First-principles data

1. Sc3In2 in R-3m: r²SCAN real dielectric function ε$_1$(633 nm) 5.1, imaginary permittivity ε″ at 633 nm 16
2. CaNi$_2$SiP in P4/nmm, No. 129: r²SCAN real dielectric function ε$_1$(633 nm) -4.1, imaginary permittivity ε″ at 633 nm 10
3. AgAu3InGa in P21/m: r²SCAN real dielectric function ε$_1$(633 nm) -21, imaginary permittivity ε″ at 633 nm 17
4. Y2Cu3ZnAl4 in P-4m2: r²SCAN real dielectric function ε$_1$(633 nm) -3.3, imaginary permittivity ε″ at 633 nm 6.6
5. MgZr3Rh2 in P4mm: r²SCAN real dielectric function ε$_1$(633 nm) 1.7, imaginary permittivity ε″ at 633 nm 21
6. NiPd$_3$Si$_4$ in P2$_1$/m, No. 11: r²SCAN real dielectric function ε$_1$(633 nm) 5.5, imaginary permittivity ε″ at 633 nm 18
7. Ca$_4$Pd$_2$N in I4/mmm, No. 139: r²SCAN real dielectric function ε$_1$(633 nm) -2.1, imaginary permittivity ε″ at 633 nm 21
8. Mg$_2$PtZn in I$\bar{4}$m2, No. 119: r²SCAN real dielectric function ε$_1$(633 nm) -6.9, imaginary permittivity ε″ at 633 nm 26
9. TiIrPdAl in F-43m: r²SCAN real dielectric function ε$_1$(633 nm) 6.6, imaginary permittivity ε″ at 633 nm 11
10. Zr2Si in P-62m: r²SCAN real dielectric function ε$_1$(633 nm) -6.8, imaginary permittivity ε″ at 633 nm 27
11. Ta$_5$GaAlSn in Fmmm, No. 69: r²SCAN real dielectric function ε$_1$(633 nm) 5.5, imaginary permittivity ε″ at 633 nm 22
12. Ti$_2$Si$_3$ in Fmmm, No. 69: r²SCAN real dielectric function ε$_1$(633 nm) 3.3, imaginary permittivity ε″ at 633 nm 20
13. La$_2$In$_8$Al in P4/mmm, No. 123: r²SCAN real dielectric function ε$_1$(633 nm) -18, imaginary permittivity ε″ at 633 nm 20
14. CaPdCd in Pnma, No. 62: r²SCAN real dielectric function ε$_1$(633 nm) -11, imaginary permittivity ε″ at 633 nm 14
15. Hf$_2$TiNi$_2$Pd$_2$P$_4$ in Pm, No. 6: r²SCAN real dielectric function ε$_1$(633 nm) 5.4, imaginary permittivity ε″ at 633 nm 24
16. Y$_2$AlTe in Cmcm, No. 63: r2SCAN+rVV10 real dielectric function ε$_1$(633 nm) 0.23, imaginary permittivity ε″ at 633 nm 12